DFT results

SrSiTeO₆ (space group P312), wavelength: 1064; crystal optics for second-harmonic generation (r2SCAN's bands, shifted to HSE06's gap); spatial walk-off in the optimum phase-matching direction for SHG of 1064 nm light: 3.4 °; optical anisotropy Δn (1064 nm): 0.127; short-wavelength phase-matching limit of the SHG output: 233 nm